First-principles data

Q: What does r²SCAN+U give for Ba3Fe2O7 (Cmce)?
A: The net magnetic moment is 8.00 μB/formula unit.

Q: What does r²SCAN+rVV10 give for CsK2SnBS5 (C2/c)?
A: The net magnetic moment is 0.00 μB/formula unit.

Q: What does r2SCAN give for 2H-Ce2Ni7?
A: The net magnetic moment is 0.41 μB/formula unit.

Q: What does r2SCAN give for Rb3Ta2As4O12I (P21/c)?
A: The net magnetic moment is 0.00 μB/formula unit.

Q: What does r²SCAN+rVV10 give for sodium indate (R-3m)?
A: The net magnetic moment is 0.00 μB/formula unit.

Q: What does r²SCAN+rVV10 give for TiCoZnSb2 (Pm)?
A: The net magnetic moment is 0.00 μB/formula unit.

Q: What does r2SCAN give for TiReTc (P4/mmm)?
A: The net magnetic moment is 0.00 μB/formula unit.

Q: What does r2SCAN give for NaTiSe2 (R-3m) (remark: the magnetic order is undecided)?
A: The net magnetic moment is 0.00 μB/formula unit.

Q: What does HSEsol give for Hg27NS26 (F-43m)?
A: The net magnetic moment is 0.00 μB/formula unit.

Q: What does PBEsol give for Eu2H3Cl (P-3m1)?
A: The net magnetic moment is 14.00 μB/formula unit.

Q: What does r²SCAN+rVV10 give for ZrMoSe2Te2 (P2/m) (remark: another spin order may be lower)?
A: The net magnetic moment is 1.50 μB/formula unit.

Task: estimate the r²SCAN+U result for Li2VIO7 (P-1).
Answer: net magnetic moment 0.00 μB/formula unit

Q: What does PBE give for La2AlGe (I-4m2)?
A: The net magnetic moment is 0.26 μB/formula unit.

Task: estimate the r2SCAN result for Mg2BN2Cl (C2/c).
Answer: net magnetic moment 0.00 μB/formula unit

Q: What does r²SCAN+rVV10 give for rubidium dibromoiodide (R-3m)?
A: The net magnetic moment is 0.00 μB/formula unit.

Task: estimate the r²SCANh result for CaPbZr2O6 (Pmc21).
Answer: net magnetic moment 0.00 μB/formula unit

Task: estimate the r2SCAN result for Th2MoOs3 (R-3m).
Answer: net magnetic moment 0.00 μB/formula unit

Task: estimate the r2SCAN result for Os3As2S4 (P21).
Answer: net magnetic moment 0.00 μB/formula unit

Q: What does r2SCAN give for AgZn3 (P63/mmc)?
A: The net magnetic moment is 0.00 μB/formula unit.

Task: estimate the r2SCAN result for Pd3GaAl5 (P3m1).
Answer: net magnetic moment 0.00 μB/formula unit

Q: What does B3LYP give for Sr15Cu32MgO32 (C2)?
A: The net magnetic moment is 0.00 μB/formula unit.

Q: What does r2SCAN give for Zn2Al2S5 (P21)?
A: The net magnetic moment is 0.00 μB/formula unit.

Q: What does r2SCAN give for NiSiN2 (I212121)?
A: The net magnetic moment is 0.00 μB/formula unit.

Q: What does r²SCAN+U give for FeGe2AsO8 (Cmmm)?
A: The net magnetic moment is 0.00 μB/formula unit.

Task: estimate the r2SCAN result for InOF (Fddd).
Answer: net magnetic moment 0.00 μB/formula unit

Q: What does r2SCAN give for Ti2VMoB8 (R3m)?
A: The net magnetic moment is 0.00 μB/formula unit.

Q: What does PBE0 give for LiLuO2 (I41/amd)?
A: The net magnetic moment is 0.00 μB/formula unit.

Q: What does vdW-DF-cx give for Ac2NI3 (Pbcn)?
A: The net magnetic moment is 0.00 μB/formula unit.

Q: What does r2SCAN give for ScMnRh2 (Fm-3m)?
A: The net magnetic moment is 4.49 μB/formula unit.

Task: estimate the HSE06 result for Ba18Dy7Ga5O36 (P321) (remark: 4f moments left out).
Answer: net magnetic moment 0.00 μB/formula unit

Task: estimate the r2SCAN result for Hf2SbO2 (I4/mmm).
Answer: net magnetic moment 0.00 μB/formula unit

Task: estimate the PBEsol result for RhCu3Pd2 (P4/mmm) (remark: another spin order may be lower).
Answer: net magnetic moment 0.51 μB/formula unit